Simulation summary

AlB2FeO6 [R-3, No. 148], temperature: 300, grain: 20 / Boltzmann equation in r2SCAN+U / average frequency-normalised phonon broadening at 300 K from r2SCAN+U Boltzmann transport calculations 0.80 % / coherence fraction κC/κL at 300 K (r2SCAN+U, BTE) 1.00 %
NaSrFeF6 [P212121] / r2SCAN+U / absolute value of the nuclear quadrupole coupling constant of strontium 17.4 MHz / highest-frequency Sr NQR line 2.86 MHz / iron electric field gradient (Vzz) -1.31 ×10²¹ V/m² / ηQ(Fe) 0.63
K2PbTh2Te6 [C2/m] / r2SCAN+rVV10 shifted to the HSE06 gap / refractive index n (λ → ∞) 2.61 / ion-clamped dielectric constant 6.84 / real refractive index (589 nm) 2.95 / optical birefringence (λ → ∞) 0.282 / optical birefringence at 589 nm 0.465 / threshold energy for direct absorption of 1 per micrometer 2.69 eV
CuPt-type In0.5Ga0.5P, oxygen atom occupying a phosphorus lattice site, site 3a at 0 0 0.62 / r2SCAN with HSE06 band edges / emission linewidth at 300 K for hole capture by the 0 charge state 0.29 eV